According to PET-OMat-S (machine-learned potential), La3CuGeS7 in P6_3 has a cell volume V of 551.9 Å³ and a number of formula units Z of 2.
At the SevenNet-l3i5 (machine-learned potential) level, Cd7HgS7Se in R3m shows a cell volume V (hexagonal axes) of 1284 Å³, a number of formula units Z of 3 and a volume per atom of 26.76 Å³.
At the SG4 level, Be2Zn3S3Te2 in R3m shows a cell volume V (hexagonal axes) of 608.9 Å³ and a number of formula units Z of 3.
At the PBE+U level, CoRuCrO4 in Imma shows a cell volume V of 305.5 Å³ and a number of atoms in the cell of 28.
According to GFN1-xTB (tight binding), hexagonal diamond Si has a cell volume V of 88.11 Å³, a number of atoms in the cell of 4 and a volume per atom of 22.03 Å³.
According to r2SCAN, Ca3LaIn4 in R-3m has a cell volume V (hexagonal axes) of 697.9 Å³, a number of atoms in the cell of 24 and a volume per atom of 29.08 Å³.
At the MACE-MPA-0 (machine-learned potential) level, CsP3 in I4/mcm (remark: doubtful: it relaxed to a cell whose proportions differ from the given one's by over 8%) shows a cell volume V (16 atoms) of 565.3 Å³.
At the r2SCAN level, Rb8Tl11 in R-3c shows a cell volume V (hexagonal axes, Z = 6) of 4961 Å³.
According to r2SCAN, ZrNiGa2 in I4mm has a cell volume V of 1221 Å³, a number of atoms in the cell of 80 and a volume per atom of 15.26 Å³.
According to PBE+D3(BJ), TiSnS4 in P2/m has a cell volume V (Z = 1) of 122.3 Å³.
According to HSE06, Cd4S3Se in I4/mmm has a cell volume V of 335.3 Å³, a number of atoms in the cell of 16 and a volume per atom of 20.96 Å³.
At the r2SCAN level, CoNiSi4 in I4_1/amd shows a cell volume V (24 atoms) of 303.1 Å³.
According to PBE+D3, Cd2SiO4 in Pbam has a cell volume V (14 atoms) of 154.9 Å³ and a volume per atom of 11.07 Å³.
At the PBEsol level, CdNi2SiO6 in P-3m1 shows a cell volume V of 100.9 Å³ and a number of formula units Z of 1.
According to PET-OMat-S (machine-learned potential), PbGe5 in P21 has a cell volume V (12 atoms) of 289.8 Å³ and a volume per atom of 24.15 Å³.
At the r2SCAN+rVV10 level, CdC6O4Cl2·3H2O in C2/c shows a cell volume V (Z = 4) of 958.3 Å³.
According to vdW-DF-cx, SnSe2 in R-3m has a cell volume V (hexagonal axes, Z = 3) of 244.6 Å³.
At the r2SCAN level, K4MgTe3O12 in Im-3m shows a cell volume V (40 atoms) of 500.8 Å³ and a volume per atom of 12.52 Å³.
At the PBE level, Lu2ZrB6 in R-3m shows a cell volume V (hexagonal axes) of 291.7 Å³ and a number of formula units Z of 3.
According to r2SCAN, Co2FeGa in Fm-3m has a cell volume V (Z = 4) of 182.1 Å³.
At the vdW-DF3-opt1 level, ZrTe2 in R-3m shows a cell volume V (hexagonal axes) of 276.0 Å³ and a number of atoms in the cell of 9.
At the PBEsol level, Ba3Al2O6 in I4/mmm shows a cell volume V of 319.4 Å³ and a number of formula units Z of 2.
At the r2SCAN+U level, Lu2CrTaO7 in Imma shows a cell volume V (Z = 4) of 514.8 Å³.
According to PBEsol, ZrTiO4 in P2_1/m has a cell volume V (12 atoms) of 136.2 Å³.